rhombohedral B4LaNi3O12 (space group No. 155) by revTPSS (remark: another spin order may be lower) -> magnetic moment 3.0 μB/formula unit